DFT results

We ran hybrid DFT (HSE06) on orthorhombic tritantalum pentanitride and found that its unit cell volume is 407.0 Å³ and its number of formula units Z is 4.
When shandite-type Ni3Sn2S2 (R-3m) is calculated with DFT (PBEsol), the unit cell volume (hexagonal axes) is 331.9 Å³ and the number of formula units Z is 3.
We ran DFT (PBEsol) on Sr4Au3Sb (I4/mmm) and found that its volume of the conventional unit cell is 446.9 Å³ and its number of atoms in the cell is 16.
We ran r²SCAN+rVV10 on KHg2AlS4 (No. 121) and found that its volume of the unit cell (Z = 2) is 382.9 Å³.
When NaSrFeF6 (P212121) is calculated with r²SCAN+U, the unit-cell volume (Z = 4) is 518.0 Å³ and the volume per atom is 14.39 Å³.
We ran DFT (r2SCAN) on ZrAgAu4 (No. 216) and found that its volume of the conventional unit cell is 449.9 Å³ and its number of formula units Z is 4.
We ran DFT (PBEsol) on Lu2Ge2O7 (C2/m) and found that its unit cell volume (22 atoms) is 297.7 Å³.
When Co2MnFe (P4/mmm) is calculated with PET-OMat-S (machine-learned potential), the volume of the unit cell (Z = 1) is 46.86 Å³.
We ran PBEsol+U on LiBa2CuO4 (P4/mmm) and found that its cell volume is 118.6 Å³ and its number of formula units Z is 1.
We ran DFT (PBE) on double perovskite Sr2LiReO6 (No. 225) and found that its conventional cell volume (Z = 4) is 501.7 Å³.
When Sc2Ni4Pt4ZnAu (No. 25) is calculated with PET-OMat-S (machine-learned potential), the conventional cell volume (12 atoms) is 181.5 Å³.
We ran DFT (PBE) on ZrTi2O6 (No. 5) and found that its volume of the unit cell is 387.9 Å³, its number of formula units Z is 2 and its volume per atom is 21.55 Å³.